Calculated properties

At the r²SCAN+rVV10 level, K2Zn2Te2S [C2/m] shows a formation energy of -0.97 eV/atom.